bixbyite indium sesquioxide (space group Ia-3, No. 206), complex of an oxygen self-interstitial and a silicon dopant on an indium site
functional: PBE0
association energy (> 0 is attractive) for (Si_In–O_i)^••• from Si_In^• + O_i^••: 0.26 eV
association energy (> 0 is attractive) for (Si_In–O_i)^•• from Si_In^• + O_i^•: 0.57 eV
association energy (> 0 is attractive) for (Si_In–O_i)^• from Si_In^• + O_i^×: 0.95 eV
association energy (> 0 is attractive) for (Si_In–O_i)′ from Si_In^• + O_i′′: 1.43 eV

gallium(III) nitride, complex of an interstitial beryllium atom and a scandium dopant on a gallium site
functional: HSE06 hybrid DFT
association energy (> 0 is attractive) for (Sc_Ga–Be_i)^•• from Sc_Ga^× + Be_i^••: 0.43 eV

monoclinic HfO2 (space group P21/c), Al on Hf's site next to Sr on Hf's site
functional: HSE06 hybrid DFT
association energy (> 0 is attractive) for Fermi level in the middle of the gap: 0.20 eV
association energy (> 0 is attractive) for Fermi level at the conduction band minimum: 0.20 eV

beta-gallia (space group C2/m, No. 12), complex of an iron dopant on a gallium site and a calcium dopant on a gallium site
functional: HSE06 hybrid DFT
association energy (> 0 is attractive) for Fermi level at the host's own trapped hole's level: 0.36 eV
association energy (> 0 is attractive) for Fermi level in the middle of the gap: 0.07 eV
association energy (> 0 is attractive) for Fermi level at the conduction band minimum: -0.32 eV
association energy (> 0 is attractive) for neutral pair from neutral constituents: 0.60 eV

gallium(III) phosphide, complex of an interstitial hydrogen atom and a gallium vacancy defect
functional: r2SCAN meta-GGA
remark: v_Ga can rearrange into a lower defect
association energy (> 0 is attractive) for (Vac_Ga–H_i)^× from Vac_Ga′ + H_i^•: 2.14 eV
association energy (> 0 is attractive) for (Vac_Ga–H_i)′ from Vac_Ga′′ + H_i^•: 2.44 eV
association energy (> 0 is attractive) for (Vac_Ga–H_i)′′ from Vac_Ga′′′ + H_i^•: 2.76 eV

wurtzite AlN (space group P63mc), Ca on Al's site next to Ge on Al's site
functional: PBE0
association energy (> 0 is attractive) for (Ca_Al–Ge_Al)^•• from Ca_Al^• + Ge_Al^•: -0.14 eV
association energy (> 0 is attractive) for (Ca_Al–Ge_Al)^• from Ca_Al^× + Ge_Al^•: 0.22 eV
association energy (> 0 is attractive) for (Ca_Al–Ge_Al)^× from Ca_Al′ + Ge_Al^•: 0.59 eV
association energy (> 0 is attractive) for (Ca_Al–Ge_Al)′′ from Ca_Al′ + Ge_Al′: -0.15 eV

monoclinic ZrO2 (space group P21/c), Mg on Zr's site next to Ta on Zr's site
functional: HSE06 hybrid DFT
remark: the host may rearrange around Mg_Zr–Ta_Zr(+1)
association energy (> 0 is attractive) for (Mg_Zr–Ta_Zr)^• from Mg_Zr^× + Ta_Zr^•: 0.13 eV

zinc(II) oxide, complex of a sodium dopant on a zinc site and an aluminum dopant on a zinc site
functional: r2SCAN meta-GGA
remark: a level of Na_Zn may be missing
association energy (> 0 is attractive) for (Al_Zn–Na_Zn)^× from Al_Zn^• + Na_Zn′: 0.58 eV